Calculated properties

Q: What does r2SCAN give for La4Ir2Pt in I-42d?
A: The reflectance dip wavelength is 590 nm and the reflectance at the dip minimum is 39 %.

Q: What does r2SCAN give for Ti3Ru2Zn in P4/mmm?
A: The reflectance dip wavelength is 480 nm and the reflectance at the dip minimum is 51 %.

Task: estimate the r2SCAN result for PtAlTeO6 in P42nm.
Answer: reflectance dip wavelength 580 nm and reflectance at the dip minimum 9 %

Q: What does r2SCAN give for Np2AsON in P3m1?
A: The reflectance dip wavelength is 720 nm and the reflectance at the dip minimum is 40 %.

Task: estimate the r2SCAN result for YZnGe2 in I4/mmm.
Answer: reflectance dip wavelength 500 nm and reflectance at the dip minimum 45 %

Q: What does r2SCAN give for Ca3AgGa2 in P4/mmm?
A: The reflectance dip wavelength is 410 nm and the reflectance at the dip minimum is 47 %.

Task: estimate the r2SCAN result for PtAg2Zn3 in Cmmm.
Answer: reflectance dip wavelength 440 nm and reflectance at the dip minimum 32 %

Task: estimate the r2SCAN result for Cu2TaGe in P4/mmm.
Answer: reflectance dip wavelength 740 nm and reflectance at the dip minimum 43 %

Q: What does r2SCAN+rVV10 give for La4Pd3Sb8 in P-4m2?
A: The reflectance dip wavelength is 460 nm and the reflectance at the dip minimum is 39 %.

Q: What does r2SCAN give for CaZnPb in P63/mmc?
A: The reflectance dip wavelength is 440 nm and the reflectance at the dip minimum is 46 %.

Q: What does r2SCAN give for Sr3ZnRhO6 in R-3c?
A: The reflectance dip wavelength is 670 nm and the reflectance at the dip minimum is 11 %.

Q: What does r2SCAN give for Ta4GaC2P in P-6m2?
A: The reflectance dip wavelength is 540 nm and the reflectance at the dip minimum is 45 %.

Q: What does r2SCAN give for Mg2Cu2Ga3 in C2/m?
A: The reflectance dip wavelength is 500 nm and the reflectance at the dip minimum is 65 %.

Task: estimate the r2SCAN result for Zr6Pt7Ga16 in Fm-3m.
Answer: reflectance dip wavelength 540 nm and reflectance at the dip minimum 48 %

Task: estimate the r2SCAN result for La3Pt4Al4 in Immm.
Answer: reflectance dip wavelength 480 nm and reflectance at the dip minimum 44 %

Task: estimate the r2SCAN result for Fe5Ir3 in Cmmm.
Answer: reflectance dip wavelength 490 nm and reflectance at the dip minimum 51 %